Simulation summary

crystal; symmetry; functional; result
Fm-3m ThN(100) on Fm-3m HfN(100); -; r2SCAN+rVV10; "work of separation 1.38 J/m²; shortest distance across 2.14 Å; contact potential 0.50 eV"
TlBaNpS4; I4mm; r2SCAN+rVV10; "energy above hull 151 meV/atom; cohesive energy 4.62 eV/atom; density 5.64 g/cm³; formation energy with spin-orbit coupling -1.480 eV/atom"